{"formula": "tetragonal TlSb4F13", "sg": "I-4", "xc": "r2SCAN", "Cv (T = 50 K) [J/(mol K)]": 140, "Cv (T = 100 K) [J/(mol K)]": 245, "Cv (T = 200 K) [J/(mol K)]": 349, "Cv (T = 298 K) [J/(mol K)]": 392, "Cv (T = 600 K) [J/(mol K)]": 432, "Cv (T = 1000 K) [J/(mol K)]": 443}
{"formula": "Cu3Ge", "sg": "I4/mmm", "xc": "r2SCAN, quasi-harmonic to first order, at constant pressure, with the electrons' part, if any", "CP (r²SCAN, T = 300 K) [J/(mol K)]": 100.4}
{"formula": "ZrPt2Zn", "sg": "Fm-3m", "xc": "r2SCAN", "energy above the ground-state hull [meV/atom]": 79, "atomisation energy per atom [eV atom⁻¹]": 5.53, "DOS at EF [per eV per atom]": 0.46, "bare linear specific-heat coefficient γb [mJ/(mol K²)]": 4.32, "D_calc [g/cm³]": 13.7, "formation energy with SOC [eV atom⁻¹]": -0.869}
{"formula": "rhombohedral vanadium sulfide (VS2)", "sg": "R-3m", "xc": "r2SCAN+rVV10", "energy above the ground-state hull [meV/atom]": 31, "atomisation energy per atom [eV atom⁻¹]": 4.73, "DOS at EF [per eV per atom]": 0.16, "bare linear specific-heat coefficient γb [mJ/(mol K²)]": 1.11, "D_calc [g/cm³]": 3.57}
{"formula": "TiNbMo5", "sg": "Fmm2", "xc": "PBEsol+DMFT", "Sommerfeld constant [mJ/(mol K²)]": 16.429}
{"formula": "orthorhombic intermetallic LaAu10Bi", "sg": "Pmmm", "xc": "r2SCAN", "energy above the ground-state hull [meV/atom]": 51, "atomisation energy per atom [eV atom⁻¹]": 3.60, "DOS at EF [per eV per atom]": 0.36, "bare linear specific-heat coefficient γb [mJ/(mol K²)]": 10.2, "D_calc [g/cm³]": 15.31, "formation energy with SOC [eV atom⁻¹]": -0.242}
{"formula": "tetragonal yttrium ruthenium zinc boride (Y2Ru5ZnB2)", "sg": "P4/mbm", "xc": "r2SCAN", "energy above the ground-state hull [meV/atom]": 53, "atomisation energy per atom [eV atom⁻¹]": 5.74, "DOS at EF [per eV per atom]": 0.85, "bare linear specific-heat coefficient γb [mJ/(mol K²)]": 20.1, "D_calc [g/cm³]": 9.13}
{"formula": "trigonal NbPt2S5Se", "sg": "P3m1", "xc": "PBEsol+DMFT", "Sommerfeld constant [mJ/(mol K²)]": 7.083}
{"formula": "tetragonal YMnSiN", "sg": "P4/nmm", "xc": "r2SCAN", "energy above the ground-state hull [meV/atom]": 103, "atomisation energy per atom [eV atom⁻¹]": 5.25, "DOS at EF [per eV per atom]": 0.42, "bare linear specific-heat coefficient γb [mJ/(mol K²)]": 3.96, "D_calc [g/cm³]": 5.43}
{"formula": "La2MgPd2", "sg": "P4/mbm", "xc": "r2SCAN", "energy above the ground-state hull [meV/atom]": 0.0, "atomisation energy per atom [eV atom⁻¹]": 4.29, "DOS at EF [per eV per atom]": 0.66, "bare linear specific-heat coefficient γb [mJ/(mol K²)]": 7.70, "D_calc [g/cm³]": 6.83}
{"formula": "Nb2Mo4Al3C3", "sg": "C2/c", "xc": "r2SCAN", "energy above the ground-state hull [meV/atom]": 71, "atomisation energy per atom [eV atom⁻¹]": 6.08, "DOS at EF [per eV per atom]": 0.63, "bare linear specific-heat coefficient γb [mJ/(mol K²)]": 17.9, "D_calc [g/cm³]": 6.97}
{"formula": "cubic Tl3Co(NO2)6", "sg": "Fm-3", "xc": "r2SCAN+U", "vib. entropy (50 K) [J/(mol K)]": 121, "vib. entropy (100 K) [J/(mol K)]": 251, "vib. entropy (200 K) [J/(mol K)]": 442, "vib. entropy (298 K) [J/(mol K)]": 581, "vib. entropy (600 K) [J/(mol K)]": 873, "vib. entropy (1000 K) [J/(mol K)]": 1124}